{"formula": "GeZrO₃", "sg": "P4mm", "xc": "r2SCAN", "cell volume V (5 atoms) [Å³]": 70.19}
{"formula": "CaNiSi₂", "sg": "P6₃/mmc", "xc": "r2SCAN", "conventional cell volume (Z = 2) [Å³]": 137.8}